Calculated properties

- Cs1 K1 S2 Si1 Te1 [C2/m]: r2SCAN+rVV10 energy above hull (E_hull) 12 meV per atom, cohesive energy per atom 3.68 eV/atom, mass per unit volume 3.27 g/cc, ΔHf (incl. SOC) -1.151 eV/atom
- Mn1 O6 Pt1 Sn1 [P4_2nm]: r2SCAN+U u_rms of Mn along c at 298 K 0.047 angstrom, rms displacement of Mn perpendicular to c at 298 K 0.054 angstrom, u_rms of Pt along c at 298 K 0.042 angstrom, rms displacement of Pt perpendicular to c at 298 K 0.047 angstrom, u_rms of Sn along c at 298 K 0.047 angstrom, rms displacement of Sn perpendicular to c at 298 K 0.056 angstrom
- Pt2 Ti1 [Immm], (015) face: r2SCAN γ_surf 2.10 J/m²
- Al2 Ga3 N4 P1 [R3m]: r2SCAN cell volume per atom 12.5 Å3/atom